DFT results

Calculations on delta-molybdenum mononitride [No. 186] with PBE yield a cell volume V (Z = 8) of 161.9 Å³.
With r2SCAN-L, we obtain for PdNi2Cu2In [P3m1] a unit cell volume of 80.45 Å³ and a number of atoms in the cell of 6.
Calculations on intermetallic Li12Cd3Al3Sn2 [No. 160] with r2SCAN yield a unit cell volume (hexagonal axes, Z = 3) of 1036 Å³ and a volume per atom of 17.27 Å³.
Calculations on SrCaPb2O6 [P4/mmm] with MACE-MPA-0 (machine-learned potential) yield a conventional cell volume of 154.9 Å³ and a number of formula units Z of 1.
Calculations on HfSe [P63/mmc] with LDA yield a cell volume V of 73.01 Å³ and a number of atoms in the cell of 4.
With r2SCAN+U, we obtain for V4O9 (vanadium oxide) [No. 12] a unit cell volume (52 atoms) of 734.8 Å³.
With HSE06, we obtain for K2SnTe3 (potassium tin telluride) [No. 2] a unit cell volume (Z = 2) of 506.6 Å³.
With r2SCAN+rVV10, we obtain for Li4HfTe4 (lithium hafnium telluride) [No. 121] a unit cell volume of 546.5 Å³ and a number of formula units Z of 2.
With r2SCAN, we obtain for TaTiRh2 [P4/mmm] a unit cell volume (Z = 1) of 61.80 Å³.
With r2SCAN, we obtain for Ba2MnCd2As2O2 [No. 139] a unit cell volume of 378.7 Å³ and a number of formula units Z of 2.
Calculations on Rb7V2F11 [I4/mmm] with r2SCAN+U yield a unit cell volume of 760.0 Å³ and a number of atoms in the cell of 40.
Calculations on intermetallic Ti2MnBe [No. 225] with PET-OMat-S (machine-learned potential) yield a conventional cell volume (Z = 4) of 208.4 Å³.
Calculations on hexagonal alpha-aluminium sulfide with r2SCAN yield a cell volume V (Z = 6) of 657.0 Å³.
With r2SCAN+rVV10, we obtain for CPN3 [No. 155] a unit cell volume (hexagonal axes) of 452.7 Å³ and a number of formula units Z of 9.
With r2SCAN+U, we obtain for PbFeMo2O8 (lead iron molybdenum oxide) [No. 12] a conventional cell volume of 387.6 Å³, a number of formula units Z of 2 and a volume per atom of 16.15 Å³.
Calculations on lithium metaborate [No. 122] with r2SCAN yield a unit-cell volume (Z = 4) of 114.2 Å³.